Crystal & Symmetry & Method & Lattice specific heat C_v at 298 K (harmonic phonons, ML potential) [J/(mol K)] \\
\hline
Zn₂HfO₄ & Pnnm & PET-MAD, harmonic, at constant volume, on a structure that the potential relaxed and DFT didn't & 137.2 \\